1. Rh2NbGa (I4/mmm): r²SCAN minimum anti-site pair energy 1.70 eV
2. Ba3LaO4 (C2/m), elements: metals: r²SCAN minimum anti-site pair energy 0.09 eV
3. La2Pb3 (P-1): r²SCAN minimum anti-site pair energy 1.70 eV
4. Fe3SnGe (R-3m): r²SCAN minimum anti-site pair energy 0.44 eV
5. Cr2GaMn3 (P4/mmm): r²SCAN minimum anti-site pair energy -0.35 eV
6. B20 manganese monogermanide: r²SCAN minimum anti-site pair energy 1.63 eV
7. B2 ZnZr, elements: metals: LDA minimum anti-site pair energy 1.89 eV
8. Al2CoY (Cmcm): r²SCAN minimum anti-site pair energy 1.11 eV